{"compound": "AuCu2PSe4", "space_group": "I-42m", "method": "optB88-vdW", "conventional cell volume (Z = 2) [Å³]": 370.1}